Simulation summary

AFQMC on cohesion (with the RPA's size correction) predicts that orthorhombic LiGe₂N₃ in Cmc2₁ has an AFQMC cohesive energy of 4.51 eV/atom and a relative correlation contribution to the cohesive energy of 47.6 %.
AFQMC on cohesion (with the RPA's size correction) predicts that Mg4Te3S in Pmm2 has an AFQMC cohesive energy of 3.27 eV/atom and a relative correlation contribution to the cohesive energy of 31 %.